Simulation summary

According to r²SCAN, AcCuAsH (space group P3m1) has a volume of the conventional unit cell (4 atoms) of 72.20 Å³ and a volume per atom of 18.05 Å³. At the r²SCAN level, the lithium scandium zirconium selenide Li3Sc3ZrSe8 (space group R-3m) shows a volume of the conventional unit cell (hexagonal axes) of 992.2 Å³ and a number of atoms in the cell of 45. At the PBEsol level, Li4Zn2SiGeO8 (space group Pm) shows a volume of the conventional unit cell (16 atoms) of 166.6 Å³. According to PET-OMAD-S (machine-learned potential), β-bismuth tetratitanate has a volume of the conventional unit cell of 410.4 Å³ and a number of atoms in the cell of 34.